| Formula | Symmetry | System | Method | Remark | E_surf [J/m2] | observed |
|---|---|---|---|---|---|---|
| (10-11)-oriented CuCaP surface | P63/mmc, No. 194 | top layer half a plane of Ca, then Cu | r2SCAN meta-GGA | - | 1.08 | - |
| Zr5CN4 | Immm | (010) surface, 9.1 Å film | DFT (PBEsol) | - | 1.64 | - |
| (11-20)-oriented AlN surface | - | top layer AlN, then AlN | r2SCAN meta-GGA | - | 2.51 | - |
| (001)-oriented double perovskite FeCa2SbO6 surface | - | - | r2SCAN+U | - | 1.38 | - |
| (100)-oriented NiBaGe surface | Pnma, No. 62 | 8.8 Å film | r2SCAN meta-GGA | - | 0.78 | - |
| Hf2Ta2C3 | C2/m | (201) surface | r2SCAN meta-GGA | - | 2.59 | - |
| (11-1)-oriented NbYCa2O6 surface | P21/c, No. 14 | - | r2SCAN meta-GGA | - | 1.24 | - |
| (211)-oriented Rh2Si surface | I4/mcm, No. 140 | - | r2SCAN meta-GGA | - | 1.94 | - |
| (001)-oriented Zn3Sb2 surface | C2/m, No. 12 | - | r2SCAN+rVV10 | - | 0.42 | - |
| (001)-oriented MgS2 surface | Pa-3, No. 205 | 12.1 Å film | PET-MAD-S 1.6 (machine-learned potential) | - | 0.46 | - |
| (1-11)-oriented SrCoC2O6 surface | P-1, No. 2 | top layer O, then O and SrCoC2O2 | r2SCAN+U | - | 0.47 | - |
| α-B2O3 | P3121 | (01-11) surface, ending in BO2 over O | r2SCAN meta-GGA | - | 0.38 | B2O3 (phase not stated): mean surface energy = 0.096 J/m² (solid) |
| (10-11)-oriented NF3 surface | P63mc, No. 186 | - | r2SCAN+rVV10 | - | 0.08 | - |
| (110)-oriented NiSr2TeO6 surface | Fm-3m, No. 225 | top layer 2 O, then Sr2NiTeO2 | r2SCAN+U | - | 1.30 | - |
| (010)-oriented CaSrGe2 surface | Pmc21, No. 26 | top layer SrGe, then CaGe | r2SCAN meta-GGA | - | 0.85 | - |
| FeNiSn | Cmcm | (011) surface | r2SCAN meta-GGA | - | 1.36 | - |
| (100)-oriented InMgCa surface | P4/nmm, No. 129 | 17.8 Å film | MACE-MPA-0 (machine-learned potential) | - | 0.67 | - |
| (20-1)-oriented SbTe2Se6 surface | C2/m, No. 12 | - | r2SCAN+rVV10 | - | 0.17 | - |
| (111)-oriented SiPN3 surface | Cc, No. 9 | - | r2SCAN meta-GGA | may be polar | 2.22 | - |
| BiIrSe | P213 | (210) surface | r2SCAN meta-GGA | may be polar | 1.14 | - |
| (101)-oriented Al2Os4WTa surface | P4/mmm, No. 123 | - | r2SCAN meta-GGA | - | 3.01 | - |
| (001)-oriented Ni2La3B2N3 surface | I4/mmm, No. 139 | no spin | r2SCAN meta-GGA | - | 0.94 | - |
| (101)-oriented Si2BP surface | I-42d, No. 122 | - | r2SCAN+rVV10 | - | 1.97 | - |
| (01-12)-oriented In17ScN18 surface | R3m, No. 160 | - | r2SCAN+rVV10 | may be polar | 2.05 | - |
| (101)-oriented VNb2Si2 surface | P4/mbm, No. 127 | 12.4 Å film | rev-vdW-DF2 | doubtful: it includes the strain energy of another functional's geometry | 2.68 | - |
| (110)-oriented full-Heusler SnNi2Nb surface | - | 8.7 Å film | GAM | doubtful: it includes the strain energy of another functional's geometry | 1.78 | - |
| (010)-oriented Sn2Ge surface | C2/m, No. 12 | - | r2SCAN meta-GGA | - | 0.79 | - |
| (110)-oriented Ga4CaO7 surface | C2/c, No. 15 | top layer O, then Ga and O | r2SCAN meta-GGA | - | 1.29 | - |
| (210)-oriented AlNiNb6 surface | Pm-3, No. 200 | - | r2SCAN meta-GGA | - | 2.29 | - |
| Ti2Ge3Si | Pmma | (001) surface, ending in Ge over Ti, pattern: 2 of 2 that end so | r2SCAN meta-GGA | - | 1.22 | - |
| (10-10)-oriented C14 Mg2Tb surface | - | - | r2SCAN meta-GGA | - | 0.95 | - |
| (111)-oriented YRbCs2Br6 surface | Fm-3m, No. 225 | - | r2SCAN+rVV10 | perhaps lowered by a distortion | 0.18 | - |